At the r²SCAN level, Sr2VN3 (Cmcm) shows a V–N nearest-neighbor distance of 1.78 Å and a Sr–N nearest-neighbor distance of 2.51 Å.
According to r²SCAN, BaMgPtGe2 (I-4m2, no. 119) has a zz component of the Ba electric-field-gradient tensor in its principal axis system of 0.61 ×10²¹ V/m², an EFG asymmetry parameter η at the Ba site of 0.00, a magnitude of CQ(Ba) of 3.46 MHz, a highest ν_NQR(Ba) of 1.73 MHz, a zz component of the Mg electric-field-gradient tensor in its principal axis system of -0.12 ×10²¹ V/m² and an EFG asymmetry parameter η at the Mg site of 0.00.